DFT results

compound; space group; case; theory; resistivity from phonons at 300 K (in the basal plane) [μΩ cm]; resistivity from phonons at 300 K (along c) [μΩ cm]; electron-phonon coupling constant λ; electrons' mean free path at 300 K [nm]
HfMoP; P-62m; on the lattice of HfTiP; DFT-r2SCAN; 66.82; 54.67; 0.281; 5.433
Y2IrNi3; R-3m; -; DFT-r2SCAN; 37.53; 39.53; 0.477; 3.504